{"formula": "AlNi3Si4Y2", "sg": "No. 115", "xc": "r2SCAN", "average imaginary part of the interband relative permittivity (800–2500 nm)": 22}
{"formula": "silver zinc tin sulfide", "sg": "No. 82", "xc": "r2SCAN", "incompressibility [GPa]": 62}
{"formula": "CuPt3Sb4Sr2", "sg": "No. 115", "xc": "r2SCAN", "imaginary dielectric function ε2 (interband only) at 0.5 eV": 53, "imaginary dielectric function ε2 (interband only) at 0.75 eV": 38, "imaginary dielectric function ε2 (interband only) at 1 eV": 25, "imaginary dielectric function ε2 (interband only) at 1.25 eV": 22, "imaginary dielectric function ε2 (interband only) at 1.5 eV": 16, "imaginary dielectric function ε2 (interband only) at 2 eV": 8.1}
{"formula": "amorphous (HfO2)0.534(TiO2)0.33(Lu2O3)0.136", "xc": "r2SCAN+rVV10", "remark": "a learned potential made the glass", "density [g/cc]": 7.99}